Computed values

## IrPb (space group #194)
GGA-PBE results
volume of the unit cell: 86.64 Å³
number of formula units Z: 2
volume per atom: 21.66 Å³

## Co2FeGe (space group #123)
r²SCAN results
cell volume V (4 atoms): 47.16 Å³

## TaHf2S4TeSe (space group Cm)
optB88-vdW results
cell volume V: 419.1 Å³
number of atoms in the cell: 18

## AgAu7Al2 (space group I4/mmm)
r²SCAN results
unit cell volume: 360.2 Å³
number of formula units Z: 2